Computed values

compound	symmetry	functional	unit cell volume (hexagonal axes, Z = 3) [Å³]	volume per atom [Å³]
rhombohedral HgAlBSnO6	R3	DFT (PBEsol)	355.7	11.86